{"formula": "Sr2Ru2Ge2C", "sg": "C2/m", "xc": "r²SCAN", "minimum ruthenium–carbon bond distance d_min [angstrom]": 1.86, "minimum ruthenium–germanium bond distance d_min [angstrom]": 2.45, "minimum strontium–carbon bond distance d_min [angstrom]": 2.87}
{"formula": "monoclinic Y₄FeCl₄", "sg": "C2/c", "xc": "r2SCAN+rVV10", "minimum yttrium–chlorine bond distance d_min [angstrom]": 2.82, "minimum yttrium–iron bond distance d_min [angstrom]": 2.84}
{"formula": "orthorhombic CaNi₂Al₅", "sg": "Immm", "xc": "r²SCAN", "minimum nickel–aluminum bond distance d_min [angstrom]": 2.27, "minimum calcium–nickel bond distance d_min [angstrom]": 3.19}
{"formula": "PrRe2", "sg": "P63/mmc", "xc": "r²SCAN", "Re–Re nearest-neighbor distance [angstrom]": 2.72, "minimum praseodymium–rhenium bond distance d_min [angstrom]": 3.20}
{"formula": "rhombohedral Nd₆TcO₁₂", "sg": "R-3", "xc": "r²SCAN", "minimum technetium–oxygen bond distance d_min [angstrom]": 1.95, "minimum neodymium–oxygen bond distance d_min [angstrom]": 2.29}
{"formula": "monoclinic MgSbS₂I", "sg": "C2/m", "xc": "r2SCAN+rVV10", "minimum antimony–sulfur bond distance d_min [angstrom]": 2.46, "minimum magnesium–sulfur bond distance d_min [angstrom]": 2.58, "minimum magnesium–iodine bond distance d_min [angstrom]": 2.80}
{"formula": "ScNi3P2", "sg": "C2/m", "xc": "r²SCAN", "minimum nickel–phosphorus bond distance d_min [angstrom]": 2.13, "minimum scandium–phosphorus bond distance d_min [angstrom]": 2.74}
{"formula": "orthorhombic LaIrZn₃", "sg": "Cmcm", "xc": "r²SCAN", "minimum iridium–zinc bond distance d_min [angstrom]": 2.52, "Zn–Zn nearest-neighbor distance [angstrom]": 2.56, "minimum lanthanum–iridium bond distance d_min [angstrom]": 3.00}